Calculated properties

Crystal  Symmetry  experiment  Theory  Remark  Result
tetragonal Be<sub>2</sub>GeS<sub>4</sub>  I-4  -  DFT (r2SCAN)  -  mass per unit volume 2.97 g/cm3; decomposition energy ΔE<sub>d</sub> (compound minus competing phases) 45 meV atom⁻¹; atomisation energy per atom 4.15 eV per atom
monoclinic TiSi<sub>2</sub>O<sub>6</sub>  C2  -  DFT (r2SCAN)  -  mass per unit volume 2.59 g/cm3; decomposition energy ΔE<sub>d</sub> (compound minus competing phases) 52 meV atom⁻¹; atomisation energy per atom 6.50 eV per atom
FeB-type hafnium monosilicide  -  density = 10.27 g/cm³ (FeB type)  DFT (r2SCAN)  -  mass per unit volume 10.13 g/cm3; decomposition energy ΔE<sub>d</sub> (compound minus competing phases) -84 meV atom⁻¹; atomisation energy per atom 6.37 eV per atom; DOS at the Fermi level 0.19 per eV per atom
MgZnRhO4  Imma  -  DFT (r2SCAN)  -  mass per unit volume 5.67 g/cm3
tetragonal SiTeO<sub>5</sub>  I-4  -  r²SCAN+rVV10  -  mass per unit volume 5.24 g/cm3; decomposition energy ΔE<sub>d</sub> (compound minus competing phases) 78 meV atom⁻¹; atomisation energy per atom 4.89 eV per atom
amorphous W60Si18Co14Al8  -  -  DFT (r2SCAN)  a learned potential made the glass  mass density ρ<sub>m</sub> 14.319 g/cm3; mean number of nearest neighbours 12.483; average bond length 2.757 Å; formation energy per atom 0.126 eV per atom
rhombohedral Y<sub>2</sub>Zr<sub>3</sub>CN<sub>4</sub>  R3m  -  DFT (r2SCAN)  -  mass per unit volume 6.54 g/cm3; decomposition energy ΔE<sub>d</sub> (compound minus competing phases) 16 meV atom⁻¹; atomisation energy per atom 6.99 eV per atom; DOS at the Fermi level 0.21 per eV per atom
orthorhombic LuTc<sub>2</sub>GeC  Cmcm  -  DFT (r2SCAN)  -  mass per unit volume 10.01 g/cm3; decomposition energy ΔE<sub>d</sub> (compound minus competing phases) 17 meV atom⁻¹; atomisation energy per atom 6.10 eV per atom; DOS at the Fermi level 0.57 per eV per atom